Calculated properties

r2SCAN gives Nb3 Ta1 Zr1 (Cmcm) a number of electrons in occupied 4d states per Zr atom of 3.1, a Zr 4d-band center vs. EF (occupied states) of -1.52 eV, a number of electrons in occupied 5d states per Ta atom of 3.9, a Ta 5d-band center vs. EF (occupied states) of -1.70 eV, a number of electrons in occupied 4d states per Nb atom of 4.3 and a Nb 4d-band center vs. EF (occupied states) of -1.57 eV.
r2SCAN predicts that Cu9 Ga1 Zn2 (P4/mmm) has a number of electrons in occupied 4p states per Ga atom of 2.9 and a Ga 4p-band center vs. EF (occupied states) of -4.15 eV.
r2SCAN+rVV10 gives B2 Be1 H8 (C2/c) a number of electrons in occupied 2p states per B atom of 2.6, a barycentre of the filled part of the B 2p band referenced to the valence band edge Ev of -1.54 eV, a number of electrons in occupied 1s states per H atom of 0.9 and a barycentre of the filled part of the H 1s band referenced to the valence band edge Ev of -2.80 eV.
r2SCAN+rVV10 predicts that C₉H₁₈N₂O₃S (P2₁) has a number of electrons in occupied 2p states per N atom of 3.9, a barycentre of the filled part of the N 2p band referenced to the valence band edge Ev of -4.52 eV, a number of electrons in occupied 3p states per S atom of 1.6 and a barycentre of the filled part of the S 3p band referenced to the valence band edge Ev of -6.70 eV.
r2SCAN+rVV10 predicts that Ruddlesden–Popper Cs₃Cd₂Cl₇ has a number of electrons in occupied 5p states per Cs atom of 6.0, a barycentre of the filled part of the Cs 5p band referenced to the valence band edge Ev of -5.97 eV, a number of electrons in occupied 4d states per Cd atom of 10, a barycentre of the filled part of the Cd 4d band referenced to the valence band edge Ev of -6.60 eV, a number of electrons in occupied 3p states per Cl atom of 5.7 and a barycentre of the filled part of the Cl 3p band referenced to the valence band edge Ev of -1.11 eV.
r2SCAN gives Ti3TaAl2C2 (P3m1) a number of electrons in occupied 3d states per Ti atom of 2.8, a Ti 3d-band center vs. EF (occupied states) of -2.24 eV, a number of electrons in occupied 5d states per Ta atom of 3.9, a Ta 5d-band center vs. EF (occupied states) of -3.03 eV, a number of electrons in occupied 3p states per Al atom of 2.3 and an Al 3p-band center vs. EF (occupied states) of -2.68 eV.
r2SCAN+U predicts that La1 O8 P2 Ti1 (C2) has a number of electrons in occupied 3p states per P atom of 1.0, a barycentre of the filled part of the P 3p band referenced to the valence band edge Ev of -7.25 eV, a number of electrons in occupied 2p states per O atom of 5.0 and a barycentre of the filled part of the O 2p band referenced to the valence band edge Ev of -4.93 eV.
r2SCAN gives La2NiGa7 (I41md) a number of electrons in occupied 4s states per Ga atom of 1.0, a Ga 4s-band center vs. EF (occupied states) of -6.66 eV, a number of electrons in occupied 4p states per Ga atom of 2.1 and a Ga 4p-band center vs. EF (occupied states) of -3.41 eV.